Computed values

Formula & Symmetry & Method & Volume of the conventional unit cell [Å³] & Number of atoms in the cell \\
\hline
Cd2 O1 S1 & Cm, #8 & MACE-MPA-0 (machine-learned potential) & 336.4 & 16 \\